Calculated properties

Crystal  Symmetry  Method  Result
RbAg2SbCl6  R3  r2SCAN+rVV10  hole effective mass mh* in the (001) plane 2.0 m_0; hole eff. mass (c direction) 1.5 m_0
BaZnOTe  No. 63  r2SCAN+rVV10  hole eff. mass (c direction) 0.34 m_0; mh* (∥ b) 1.4 m_0; hole effective mass along the a axis 1.6 m_0
CsVH2Cl8  C2/m  r2SCAN+rVV10  mh* (∥ b) 0.75 m_0; hole effective mass along the a axis 6.3 m_0
Zn₂AlCr₃Se₈  No. 166  r²SCAN  hole effective mass mh* in the (001) plane 0.85 m_0; hole eff. mass (c direction) 1.5 m_0